Calculated properties

r2SCAN meta-GGA run on Ag3 Au1 Zn8 Zr4 in Imm2, No. 44 finished: mean interatomic distance between silver and its 12 nearest neighbouring atoms = 2.889 angstrom